DFT results

## MgZnCoF6 (P-31c)
r2SCAN+U results
elastic constant (C11): 171 GPa
elastic constant (C12): 84.8 GPa
elastic constant (C13): 81.3 GPa
elastic constant (C33): 122 GPa
elastic constant (C44): 60.3 GPa
elastic constant (C15): -3.3 GPa

## La2CuAl2 (C2/m)
DFT (r2SCAN) results
elastic constant (C44): 29.5 GPa
elastic constant (C55): 14.5 GPa
elastic constant (C66): 25.9 GPa
elastic constant (C15): 12.3 GPa
elastic constant (C25): 4.8 GPa
elastic constant (C35): 21.2 GPa

## CaLa9Y2 (P4/mmm)
DFT (r2SCAN) results
elastic constant (C11): 40.9 GPa
elastic constant (C12): 17.2 GPa
elastic constant (C13): 17.0 GPa
elastic constant (C33): 42.2 GPa
elastic constant (C44): 26.1 GPa
elastic constant (C66): 27.2 GPa

## Ca2NiIr2 (Immm)
DFT (r2SCAN) results
elastic constant (C44): 28.2 GPa
elastic constant (C55): 27.6 GPa
elastic constant (C66): 54.0 GPa

## CaTi4(AsO4)6 (R-3)
DFT (r2SCAN) results
elastic constant (C11): 105 GPa
elastic constant (C12): 13.1 GPa
elastic constant (C13): 48.1 GPa
elastic constant (C33): 142 GPa
elastic constant (C44): 51.2 GPa
elastic constant (C14): -5.8 GPa

## CaGeF6 (R-3)
DFT (r2SCAN) results
elastic constant (C11): 31.8 GPa
elastic constant (C12): -13.8 GPa
elastic constant (C13): 13.1 GPa
elastic constant (C33): 51.4 GPa
elastic constant (C44): 35.2 GPa
elastic constant (C14): -17.8 GPa

## MgAg2Al2 (C2/m)
DFT (r2SCAN) results
elastic constant (C46): 1.1 GPa

## RhZn2Ga (P21/m)
DFT (r2SCAN) results
elastic constant (C46): -1.4 GPa

## Sc2Se3 (R-3c)
DFT (r2SCAN) results
elastic constant (C11): 110 GPa
elastic constant (C12): 50.6 GPa
elastic constant (C13): 52.6 GPa
elastic constant (C33): 116 GPa
elastic constant (C44): 40.4 GPa
elastic constant (C14): -5.6 GPa

## Er2Ni2Ga (Immm)
DFT (r2SCAN) results
elastic constant (C44): 22.2 GPa
elastic constant (C55): 38.7 GPa
elastic constant (C66): 63.4 GPa

## Ca2PtO4 (Cmmm)
DFT (r2SCAN) results
elastic constant (C11): 159 GPa
elastic constant (C12): 59.9 GPa
elastic constant (C13): 58.6 GPa
elastic constant (C22): 214 GPa
elastic constant (C23): 42.6 GPa
elastic constant (C33): 279 GPa

## YF3 (Cmcm)
DFT (r2SCAN) results
elastic constant (C11): 217 GPa
elastic constant (C12): 86.0 GPa
elastic constant (C13): 86.4 GPa
elastic constant (C22): 169 GPa
elastic constant (C23): 57.5 GPa
elastic constant (C33): 223 GPa